[MACE-MPA-0 (machine-learned potential)] orthorhombic Mg₂CaTe₃ [#71]: volume of the conventional unit cell (Z = 2) = 345.4 Å³
[r2SCAN meta-GGA] Ba8PdP [P-6m2]: unit-cell volume (Z = 2) = 1121 Å³, volume per atom = 56.05 Å³
[r2SCAN meta-GGA] tetragonal Al₆Ti₅Rh [#123]: volume of the conventional unit cell = 188.0 Å³, number of formula units Z = 1
[MACE-MPA-0 (machine-learned potential)] monoclinic NiPd₂RuSi₄ [#6]: unit cell volume = 110.8 Å³, number of atoms in the cell = 8
[r2SCAN+U] tetragonal TcTi₂O₆ [#136]: cell volume V = 192.2 Å³, number of formula units Z = 2, volume per atom = 10.68 Å³
[EAM (force field)] rhombohedral CuAg₆ [#166]: unit cell volume (hexagonal axes, Z = 3) = 344.1 Å³
[DFT (PBE)] rhombohedral Be₃Mo [#166]: unit cell volume (hexagonal axes) = 118.2 Å³, number of atoms in the cell = 12, volume per atom = 9.850 Å³
[revPBE] monoclinic GdNO₅H₂ [#4] (remark: it relaxed far from the starting structure): unit cell volume (18 atoms) = 208.8 Å³
[DFT-LDA] monoclinic GeSSe [#9]: cell volume (12 atoms) = 282.3 Å³
[MACE-MPA-0 (machine-learned potential)] orthorhombic AlRu₄Ti₃ [#47]: volume of the unit cell (Z = 1) = 114.6 Å³
[r2SCAN+rVV10] diamond cubic elemental tin: unit cell volume (8 atoms) = 278.9 Å³
[r2SCAN+rVV10] orthorhombic VK₃Te₂S₂ [#42]: unit cell volume = 1046 Å³, number of formula units Z = 4
[HISS] tetragonal In₂MgGeN₄ [#121]: unit cell volume (Z = 2) = 212.2 Å³
[DFT (PBEsol)] monoclinic WMg₂N₃ [#15]: cell volume (24 atoms) = 282.3 Å³
[PET-MAD-S 1.6 (machine-learned potential)] TlPbGaH6 [P3m1]: conventional cell volume = 127.6 Å³, number of formula units Z = 1
[DFT (PBEsol)] rutile-type zirconium(IV) oxide: unit cell volume = 76.27 Å³, number of atoms in the cell = 6
[HSE03] tetragonal Cu₂BeCl₄ [#121]: unit-cell volume = 296.1 Å³, number of formula units Z = 2, volume per atom = 21.15 Å³
[PET-MAD-S 1.6 (machine-learned potential)] tetragonal InBN₂ [#115]: cell volume = 39.78 Å³, number of formula units Z = 1, volume per atom = 9.944 Å³
[MS0] BaSrMg4 [F-43m]: volume of the unit cell = 789.4 Å³, number of formula units Z = 4
[r2SCAN meta-GGA] FeRu3Si2 [P4/mmm]: unit cell volume (Z = 1) = 75.66 Å³
[DFT (PBE)] hexagonal SnMgNa₂ [#194]: conventional cell volume = 225.9 Å³, number of atoms in the cell = 8
[PET-OMAD-S (machine-learned potential)] cubic SnZnRh [#216]: cell volume V (12 atoms) = 221.0 Å³
[r2SCAN meta-GGA] tetragonal Be₂GeSiN₄ [#82]: conventional cell volume = 140.0 Å³, number of formula units Z = 2
[DFT (PBEsol)] orthorhombic Al₃TiNiCoRh₂ [#38]: unit cell volume (Z = 2) = 204.5 Å³, volume per atom = 12.78 Å³